First-principles data

crystal	space group	system	functional	remark	result	measured
Ta2TiVSe8	C2/m	-	DFT-r2SCAN	doubtful: it includes the strain energy of another functional's geometry	formation energy per atom -0.86 eV/atom	-
Na2HfH6	P-62m	-	DFT-HSE06	-	calculated E_g^dir 5.10 eV	-
AlSbO4	P21/c	-	DFT-PBE	-	V/N 10.7 Å3/atom	-
CaMgN	R-3m	-	r2SCAN+rVV10	-	density 2.53 g/cc; cohesive energy 3.71 eV/atom	-
FeOCl·2H2O	C2/c	-	r2SCAN+rVV10	-	density 2.11 g/cc; cohesive energy 3.82 eV/atom	-
scacchite (MnCl2)	-	-	r2SCAN+U+rVV10 fit to orders, Monte Carlo	-	T_N from exchange constants fitted to spin-configuration energies 8 K	Néel temperature 2 K
CeMg	Pm-3m	uniaxial [001] strain of +2.4%	PET-OMat-S (machine-learned potential)	-	min. optical phonon freq. at Γ (imag. as negative) 214.5 1/cm	-
Ni5Sb2	C2/m	-	DFT-PBE	-	density 9.27 g/cc; E_compound − E_competing phases 3 meV per atom; cohesive energy 4.32 eV/atom; total density of states (TDOS) at E_F 0.80 per eV per atom	-